trigonal PtSeTe (space group P3m1, #156), (11-20) facet, 7.9 Å thick film / r2SCAN+SOC (remark: doubtful: it includes the strain energy of another functional's geometry) / E_surf: 0.92 J m-2
forsterite (Mg2SiO4) (space group Pnma) / r2SCAN+D3 / elastic tensor component C33: 343 GPa / elastic tensor component C44: 86.8 GPa / elastic tensor component C66: 73.2 GPa
monoclinic FeLiO6Si2 (space group P21/c, #14), T = 300 K / r2SCAN+U / single-grain lattice thermal conductivity κ_l (a axis, 100 nm grain): 2.8 W/(m·K) / κ_L ∥ b (within one 100 nm grain): 3.1 W/(m·K) / κ_L ∥ c (within one 100 nm grain): 5.7 W/(m·K)
hexagonal MnP2 (manganese diphosphide) (space group P6/mmm, #191) / optB86b-vdW+SOC (remark: not the ground state) / net magnetic moment μ: 0.00 Bohr magnetons per atom
hexagonal CaGa9Mn2 (space group P6/mmm, #191) / r2SCAN meta-GGA / mean Mn spin moment together with the spin it induces in its surroundings: 1.87 Bohr magnetons
monoclinic Bi3InMo2O12 (space group C2/c, #15), Pb dopant on a Bi site (Pb(Bi)), 4e Wyckoff site, (x, y, z) = (0, 0.16, 0.25) / r2SCAN with HSE06 band edges / number of unpaired spins in charge state +1: 0.00 / number of unpaired spins in charge state 0: 1 / number of unpaired spins in charge state -1: 0.00
trigonal Pt2Se4Te2Zr (space group P3m1, #156) / r2SCAN+D3(BJ) (remark: without LO-TO splitting) / top zone-centre optical mode: 250 cm^-1
Ca3AuO (space group Pm-3m) / r2SCAN meta-GGA / average QTAIM charge of Ca: 1.36 e / average QTAIM charge of Au: -2.51 e / average QTAIM charge of O: -1.56 e
orthorhombic AsMgPSi (space group I212121, #24) / r2SCAN meta-GGA / mean energy of the filled phosphorus 3p states measured from the valence band edge: -2.48 eV
tetragonal LuNiO2 (space group I41/amd, #141), u: 6.0, double counting: following, bands: pbesol, kelvin: 600 / PBEsol+DMFT at 600 K with U = 6 eV, paramagnetic / E_g (DMFT, paramagnetic): 1.6 eV / largest long-lived local moment of the paramagnet along a single axis from dynamical mean-field theory: 0.94 Bohr magnetons / maximum DMFT instantaneous local moment √⟨m_z²⟩: 1.06 Bohr magnetons
Nb2MnNi3 (space group P63/mmc) / r2SCAN meta-GGA / volume: 13.2 Å³/atom
GeSi2O6 (space group C2/c), at 300 K / r2SCAN meta-GGA / median velocity of the phonons responsible for heat conduction: 3.0 km s⁻¹